Task: estimate the DFT (r2SCAN) result for BaSc6Se9 (P-31m).
Answer: specific surface energy of the easiest face in its most favourable termination 0.34 J/m2 and electron work function for the energetically most favorable surface orientation and termination 5.09 eV

Q: What does r²SCAN+rVV10 give for PdSb2Y2 (P63mc)?
A: The mean Bader atomic volume of yttrium is 16.4 Å^3, the mean Bader atomic volume of palladium is 22.2 Å^3 and the mean Bader atomic volume of antimony is 35.5 Å^3.

Q: What does DFT (r2SCAN) give for BaLa2ZnS5 (I4/mcm) (at 600 K)?
A: The median MFP of heat-carrying phonons is 9.4 nm, the v_median of heat-carrying phonons is 2.4 km/s and the median τph (heat carriers) is 3.1 ps.

Task: estimate the DFT (r2SCAN) result for monoclinic BaIrO3 (C2/m).
Answer: nearest-neighbour bond length d(Ir–O) 2.01 Å and nearest-neighbour bond length d(Ba–O) 2.63 Å

Task: estimate the r²SCAN+rVV10 result for CsCuLa2S3Te (Cmcm).
Answer: constant-volume specific heat (Cv, 298 K) 0.272 J/(g K)

Q: What does r²SCAN+rVV10 give for NaLi2SF (I4/mcm)?
A: The formation energy from the elements is -2.0 eV atom⁻¹.

Q: What does r²SCAN+rVV10 with HSE06 band edges give for calcium iodide (0001) covered by iridium(111) (remark: this method failed a lab check: a barrier's change between two metals on one substrate)?
A: The n-type Schottky barrier is 2.14 eV and the p-type Schottky barrier is 2.13 eV.

Q: What does r²SCAN+U give for BaCrFeO8Rb2 (R3m)?
A: The largest atomic magnetic moment is 1.43 μB, the Js is 0.00 T and the energy gain of the FM state over the most stable alternative spin configuration is -1 meV per magnetic atom.